Simulation summary

Within r²SCAN, TbCrB4 [Pbam] (remark: 4f moments left out) is found to have a largest atomic moment of 1.67 μB, a magnetisation of 0.00 T, a size of the spin polarisation at Fermi level of 0.00 % and a lead of parallel spins over the best other order of -226 meV per magnetic atom. Within r²SCAN shifted to the HSE06 gap, Na2LaPuS4 [P2/m] is found to have a refractive index at long wavelengths of 2.19, an electronic permittivity of 4.78, a refractive index at 589 nm of 2.30, a birefringence at long wavelengths of 0.188, a birefringence at 589 nm of 0.253 and an onset of direct absorption at 1 per μm of 2.53 eV. Within r²SCAN+U, strontium manganite [P63mc] is found to have an electron density of states mass of 3.3 m_e, an effective density of conduction states at 300 K of 1.5e+20 per cm³, a distance to the next conduction band of its spin of 0.00 eV, a hole mass of 2.0 m_e, a hole density of states mass of 2.0 m_e and an effective density of valence states at 300 K of 7.1e+19 per cm³. Ca2Pd3Sn2 [R3m] was studied in r²SCAN, where its calculated band gap with spin-orbit coupling equals 0.00 eV. LaAlTe2 [Pm] was studied in r²SCAN + SOC (remark: The undoped crystal's own electrons and holes change the coefficient by 10 μV/K or more up to 10¹⁸ per cm³ at 600 K and up to 10¹⁹ at 900 K, and the second set's often at heavier doping and lower temperature too. Those values hang on the gap, and on giving electrons and holes the same relaxation time. r2SCAN usually makes a gap too narrow. HSE06 gives these bands a gap of 0.56 eV), where its undoped conductivity over relaxation time (best conducting, 300 K) equals 0.00027 ×10¹⁸ per Ω m s, its undoped conductivity over relaxation time (best conducting, 600 K) equals 0.078 ×10¹⁸ per Ω m s, its undoped conductivity over relaxation time (best conducting, 900 K) equals 0.70 ×10¹⁸ per Ω m s, its undoped conductivity over relaxation time (second, 300 K) equals 0.00015 ×10¹⁸ per Ω m s, its undoped conductivity over relaxation time (second, 600 K) equals 0.043 ×10¹⁸ per Ω m s and its undoped conductivity over relaxation time (second, 900 K) equals 0.40 ×10¹⁸ per Ω m s. ScHfCo10 [Pmmm] was studied in r²SCAN, where its energy of formation equals -0.09 eV per atom. Within r²SCAN, TiFe4Al3 [P4/mmm] is found to have an electrons per atom (filled shells, Ti 3d) of 2.9, a band centre from the Fermi level (filled shells, Ti 3d) of -2.03 eV, an electrons per atom (filled shells, Fe 3d) of 7.0, a band centre from the Fermi level (filled shells, Fe 3d) of -1.98 eV, an electrons per atom (filled shells, Al 3p) of 2.4 and a band centre from the Fermi level (filled shells, Al 3p) of -3.95 eV. Within r²SCAN, a statistically disordered mixed crystal of RhMn0.5Al0.5 [Pm-3m] is found to have a mixing energy of -33.7 meV/atom, an interaction parameter of -0.270 eV per shared site, a net spin moment of 0.00 μB/atom, a density of 8.78 g/cm³ and a volume above Vegard's law of 0.2 %. Within r²SCAN+U+rVV10, RbFe2PdCl8 [C2/m] is found to have a mean electron mass of 7.20 electron masses. Ta2MoSi [P42/mmc] was studied in HSE (remark: doubtful: it includes the strain energy of another functional's geometry), where its energy of formation equals -0.39 eV per atom. Ti3NbAl2N2 [P3m1] was studied in GGA-PBEsol, where its lowest optical phonon at the zone centre (negative if imaginary) equals 97.94 cm⁻¹, its resistivity from phonons at 300 K (in the basal plane) equals 20.14 μΩ cm, its resistivity from phonons at 300 K (along c) equals 66.45 μΩ cm, its electron-phonon coupling constant λ equals 0.320 and its electrons' mean free path at 300 K equals 6.161 nm. Ta3Al2C(100) on potassium iodide (100) was studied in r²SCAN+rVV10, where its shortest distance across equals 2.88 Å and its interface dipole equals 1.64 eV.